Simulation summary

WTe3O12 (space group P-1) by r2SCANh → conventional cell volume 186.9 Å³, number of formula units Z 1
Cr2B3 (space group Cmcm) by DFT-PBEsol → conventional cell volume 153.0 Å³, number of atoms in the cell 20
CsLi2Sb (space group R-3m) by hybrid DFT (HSE06) → conventional cell volume (hexagonal axes, 12 atoms) 387.5 Å³
SnGe3 (space group Pmn21) by CHGNet 0.3.0 (machine-learned potential) (remark: doubtful: it relaxed to a cell whose proportions differ from the given one's by over 8%) → conventional cell volume 214.1 Å³, number of formula units Z 2
CsAg2NbSe4 (space group Ama2) by r2SCAN+rVV10 → conventional cell volume (32 atoms) 975.4 Å³, volume per atom 30.48 Å³
Ba3Mg2In7 (space group R-3m) by DFT-PBEsol → conventional cell volume (hexagonal axes) 1023 Å³, number of formula units Z 3, volume per atom 28.41 Å³
Ba2Zn4Mn2As2Te5 (space group I-4m2) by r2SCAN+rVV10 → conventional cell volume (30 atoms) 838.2 Å³
B19 TiPt (space group Pmma) by RPBE → conventional cell volume (Z = 2) 64.04 Å³
HfSi3C4 (space group P-4m2) by DFT (LDA) → conventional cell volume (8 atoms) 91.17 Å³, volume per atom 11.40 Å³
Cs2AgCuCl4 (space group Fddd) by r2SCAN+rVV10 → conventional cell volume 1907 Å³, number of formula units Z 8, volume per atom 29.79 Å³
Ba3PuSe7 (space group Imm2) by r2SCAN+rVV10 → conventional cell volume 674.1 Å³, number of atoms in the cell 22
CaIn2GeN4 (space group I-42m) by DFT (r2SCAN) → conventional cell volume 231.8 Å³, number of atoms in the cell 16
MoReB (space group Fmmm) by DFT (r2SCAN) → conventional cell volume (Z = 8) 282.5 Å³, volume per atom 11.77 Å³
Cs2Pt (space group Pnma) by r2SCAN+rVV10 → conventional cell volume 452.4 Å³, number of formula units Z 4
wurtzite GaAs (space group P63mc) by DFT-PBEsol → conventional cell volume (4 atoms) 90.58 Å³, volume per atom 22.64 Å³
Ga24NbB7N32 (space group P1) by hybrid DFT (HSE06) → conventional cell volume (Z = 1) 673.3 Å³